{"compound": "Zr2SrBaO6", "space_group": "Amm2", "method": "GGA-PBEsol", "unit-cell volume [Å³]": 288.6, "number of formula units Z": 2}
{"compound": "AlFe3Li4O8", "space_group": "R-3m", "method": "HSE", "unit-cell volume (hexagonal axes) [Å³]": 423.4, "number of atoms in the cell": 48, "volume per atom [Å³]": 8.820}
{"compound": "Co3HoB2", "space_group": "P6/mmm", "method": "r²SCAN", "unit-cell volume [Å³]": 63.54, "number of atoms in the cell": 6}
{"compound": "zinc-blende GaP", "space_group": "F-43m", "method": "GGA-PBEsol", "unit-cell volume [Å³]": 160.6, "number of formula units Z": 4}
{"compound": "NaAlHfPbO6", "space_group": "R3", "method": "DFT-LDA", "unit-cell volume (hexagonal axes, Z = 3) [Å³]": 342.4}
{"compound": "Mn4GaAlC2", "space_group": "P-6m2", "method": "r²SCAN", "unit-cell volume [Å³]": 90.32, "number of formula units Z": 1}
{"compound": "In2Au", "space_group": "Fm-3m", "method": "GGA-PBE", "unit-cell volume [Å³]": 299.9, "number of atoms in the cell": 12}
{"compound": "Tl7K3Cl10", "space_group": "Cm", "method": "r2SCAN+rVV10", "unit-cell volume [Å³]": 1381, "number of formula units Z": 2}
{"compound": "AlBe6CuLi", "space_group": "R3m", "method": "r²SCAN", "unit-cell volume (hexagonal axes) [Å³]": 515.7, "number of atoms in the cell": 54}
{"compound": "Li4OBr2", "space_group": "Fmmm", "method": "GGA-PBEsol", "unit-cell volume (Z = 4) [Å³]": 410.1}
{"compound": "Pd3WTi4", "space_group": "P4/mmm", "method": "r2SCAN-L", "unit-cell volume (8 atoms) [Å³]": 126.9}
{"compound": "Ca3Ag3Sb2As", "space_group": "P-62m", "method": "WC", "unit-cell volume [Å³]": 209.0, "number of formula units Z": 1}
{"compound": "Cs3Ca2Br4Cl3", "space_group": "I4/mmm", "method": "r²SCAN", "unit-cell volume [Å³]": 907.7, "number of formula units Z": 2, "volume per atom [Å³]": 37.82}
{"compound": "Ir2NbTi", "space_group": "I4/mmm", "method": "r²SCAN", "unit-cell volume [Å³]": 123.6, "number of atoms in the cell": 8}
{"compound": "Ag3YO", "space_group": "P4/nmm", "method": "r²SCAN", "unit-cell volume [Å³]": 185.7, "number of atoms in the cell": 10}
{"compound": "CdMn", "space_group": "Pm-3m", "method": "GGA-PBE", "remark": "not the ground state", "unit-cell volume [Å³]": 35.44, "number of atoms in the cell": 2}
{"compound": "Cu5Mg", "space_group": "P6/mmm", "method": "DFT-LDA", "unit-cell volume (6 atoms) [Å³]": 79.22}
{"compound": "Cd3Mg3Se5Te", "space_group": "P3m1", "method": "GGA-PBEsol", "unit-cell volume [Å³]": 337.7, "number of formula units Z": 1}
{"compound": "TlAsF4", "space_group": "C2", "method": "r²SCAN", "unit-cell volume [Å³]": 224.5, "number of atoms in the cell": 12}
{"compound": "Y3SeS2", "space_group": "P-3m1", "method": "r²SCAN", "unit-cell volume (Z = 1) [Å³]": 132.1, "volume per atom [Å³]": 22.01}
{"compound": "AlNbW2", "space_group": "P4_2/mmc", "method": "GGA-PBEsol", "unit-cell volume (8 atoms) [Å³]": 125.6, "volume per atom [Å³]": 15.70}
{"compound": "Al2NiO5", "space_group": "P-1", "method": "r2SCAN+U", "unit-cell volume (Z = 4) [Å³]": 301.8}
{"compound": "In4SbP3", "space_group": "P-43m", "method": "r2SCAN+rVV10", "unit-cell volume [Å³]": 221.0, "number of formula units Z": 1, "volume per atom [Å³]": 27.63}
{"compound": "ordered CdSe0.5Te0.5", "space_group": "P3m1", "method": "r²SCAN", "unit-cell volume [Å³]": 512.4, "number of atoms in the cell": 16}
{"compound": "Tl2CoSr2O6", "space_group": "Cmce", "method": "PBE+U", "unit-cell volume [Å³]": 664.4, "number of atoms in the cell": 44}
{"compound": "A15 Mo3Sn", "space_group": "Pm-3n", "method": "HSE12", "unit-cell volume (Z = 2) [Å³]": 129.5}
{"compound": "Mo3WSe8", "space_group": "Pm", "method": "rev-vdW-DF2", "unit-cell volume [Å³]": 258.5, "number of formula units Z": 1}
{"compound": "ZrTiPd", "space_group": "P4/nmm", "method": "BEEF-vdW", "unit-cell volume (6 atoms) [Å³]": 110.1, "volume per atom [Å³]": 18.35}
{"compound": "Ir2Np", "space_group": "R-3m", "method": "DFT-LDA", "unit-cell volume (hexagonal axes) [Å³]": 303.1, "number of formula units Z": 6}
{"compound": "Mo2S3", "space_group": "P2_1/m", "method": "r²SCAN", "unit-cell volume [Å³]": 167.1, "number of formula units Z": 2}
{"compound": "Y2MnCrO6", "space_group": "P21/c", "method": "r2SCAN+U", "unit-cell volume (20 atoms) [Å³]": 222.8, "volume per atom [Å³]": 11.14}
{"compound": "PtAg2Br6", "space_group": "R-3", "method": "r2SCAN+rVV10", "unit-cell volume (hexagonal axes) [Å³]": 703.1, "number of formula units Z": 3}